GGA-PBEsol run on W2Co21B6 (Fm-3m) finished: current-weighted average electron MFP ⟨ℓ⟩ at 300 K = 5.4 nm, current spin polarization (majority spin positive) = 76 %